SnSi5Ge6 (Cm) by GFN1-xTB (tight binding) -> cell volume V (24 atoms) 570.9 Å³
Sb (Im3̄m, No. 229) by DFT (r2SCAN) -> cell volume V 53.72 Å³, number of atoms in the cell 2